Simulation summary

crystal & space group & method & remark & result \\
\hline
C10H15Cl & P-1 & r²SCAN+rVV10 & - & energy above hull 52 meV/atom; cohesive energy 4.53 eV/atom; density 1.38 g/cm³ \\
Cs3PmSb2O6 & P-3m1 & r2SCAN meta-GGA & 4f levels left out & energy above hull 0.0 meV/atom; density 5.32 g/cm³; formation energy with spin-orbit coupling -2.105 eV/atom \\
Na2Mg2(C2O4)3·2H2O & P21/c & r²SCAN+rVV10 & - & energy above hull 72 meV/atom; cohesive energy 5.24 eV/atom; density 2.16 g/cm³ \\
orthorhombic Cs₃NbSe₄ & Pnma, no. 62 & r²SCAN+rVV10 & - & energy above hull 0.0 meV/atom; cohesive energy 3.89 eV/atom; density 4.32 g/cm³ \\
SrCaNF & R3m & r2SCAN meta-GGA & - & energy above hull 72 meV/atom; cohesive energy 4.48 eV/atom; density 3.90 g/cm³ \\
Sr2CoPN & P21/m & r2SCAN meta-GGA & - & energy above hull 60 meV/atom; cohesive energy 4.17 eV/atom; density 4.40 g/cm³ \\
monoclinic BaLiO₅Pu & C2/c, no. 15 & r²SCAN+U & - & energy above hull 46 meV/atom; density 6.11 g/cm³ \\
monoclinic FrNp₂O₇ & P2/m, no. 10 & r2SCAN meta-GGA & - & energy above hull 58 meV/atom; density 7.13 g/cm³; formation energy with spin-orbit coupling -2.736 eV/atom \\